Calculated properties

Within MACE-MPA-0 (machine-learned potential), bismuth phosphide (BiP) (P63mc) is found to have a unit-cell volume (Z = 2) of 125.4 Å³.
TaMo2Si2C5 (P3m1) was studied in PET-OMAD-S (machine-learned potential), where its unit cell volume equals 119.4 Å³ and its number of formula units Z equals 1.
MgCdZn2Se4 (I-42m) was studied in MACE-MPA-0 (machine-learned potential), where its volume of the unit cell equals 417.3 Å³, its number of formula units Z equals 2 and its volume per atom equals 26.08 Å³.
Within r2SCAN, KFeSe2 (Pna21) is found to have a unit cell volume of 461.9 Å³ and a number of atoms in the cell of 16.
Sr3Mg2Eu2P6 (Pbam) was studied in PBE+U, where its cell volume V (26 atoms) equals 680.2 Å³ and its volume per atom equals 26.16 Å³.
Within optB88-vdW, TaRh2 (Cmcm) is found to have a unit cell volume of 183.4 Å³ and a number of atoms in the cell of 12.
Within HSEsol, cotunnite-type SrH2 (Pnma) is found to have a unit cell volume (Z = 4) of 172.1 Å³ and a volume per atom of 14.34 Å³.
Ga8Te3Se3S2 (P3m1) was studied in LDA, where its cell volume equals 400.6 Å³ and its number of atoms in the cell equals 16.
Within r2SCAN, La5Ni6In11 (Cmmm) is found to have a conventional cell volume (44 atoms) of 966.2 Å³.
KCaBi (P4/nmm) was studied in LDA, where its volume of the unit cell equals 224.6 Å³ and its number of atoms in the cell equals 6.
Within HSE06, TaCoIr2 (I-4m2) is found to have a unit cell volume (Z = 2) of 110.8 Å³ and a volume per atom of 13.85 Å³.
Within HSE06, GaSbS2 (P2/c) is found to have a unit cell volume (8 atoms) of 173.3 Å³.
Within r2SCAN, cubic perovskite LaNiO3 is found to have a volume of the unit cell (5 atoms) of 55.12 Å³.
Within r2SCAN, Ti2NbMo2 (R-3m) is found to have a unit cell volume (hexagonal axes, 15 atoms) of 247.3 Å³.
Ba2SrTi3O9 (Amm2) was studied in r2SCAN, where its unit cell volume equals 379.1 Å³, its number of formula units Z equals 2 and its volume per atom equals 12.64 Å³.
Within PBE, TiVAs4 (Pnnm) is found to have a unit-cell volume of 403.0 Å³ and a number of formula units Z of 4.
Within PET-MAD-S 1.6 (machine-learned potential), BaMg2 (P63/mmc) is found to have a unit cell volume (Z = 4) of 414.7 Å³.
Within r2SCAN, Sc3Ga2N5 (I-4m2) is found to have a volume of the unit cell of 265.1 Å³ and a number of atoms in the cell of 20.
Within r2SCAN, CuAcOS (P4/nmm) is found to have a volume of the unit cell (8 atoms) of 145.3 Å³ and a volume per atom of 18.16 Å³.
GeSi3O8 (Immm) was studied in r2SCAN, where its cell volume V (24 atoms) equals 195.9 Å³.
Within HSE06, Mg3Pt2Cu (P4/mmm) is found to have a unit cell volume of 93.43 Å³ and a number of atoms in the cell of 6.
AuCu5 (Cmmm) was studied in PBEsol, where its conventional cell volume equals 147.9 Å³ and its number of formula units Z equals 2.
potassium lithium sulfate (KLiSO4) (P63) was studied in r2SCAN, where its unit-cell volume equals 197.0 Å³ and its number of formula units Z equals 2.
Sc3GaN (Pm-3m) was studied in MS0, where its cell volume equals 84.80 Å³ and its number of atoms in the cell equals 5.
Ta5Cu (P4/mmm) was studied in HSE06, where its unit cell volume (Z = 1) equals 102.6 Å³.
Within r2SCAN, PuNi2Si2 (I4/mmm) is found to have a conventional cell volume of 150.0 Å³, a number of formula units Z of 2 and a volume per atom of 15.00 Å³.
Within r2SCAN, RbPtO6I (P312) is found to have a cell volume V of 149.4 Å³, a number of atoms in the cell of 9 and a volume per atom of 16.60 Å³.
CaCd2P2 (C2/m) was studied in PET-OMAD-S (machine-learned potential), where its cell volume (10 atoms) equals 216.5 Å³ and its volume per atom equals 21.65 Å³.
B3GaAs4 (P3m1) was studied in LDA, where its volume of the unit cell (Z = 1) equals 122.3 Å³.
InTe (R3m) was studied in LDA, where its volume of the conventional unit cell (hexagonal axes) equals 404.0 Å³ and its number of atoms in the cell equals 12.
Within PBEsol, Pd2ZnBi (Fm-3m) is found to have a unit cell volume (16 atoms) of 275.0 Å³.
LiV3Te4 (P63/mmc) was studied in r²SCAN+rVV10, where its unit cell volume (Z = 2) equals 358.9 Å³.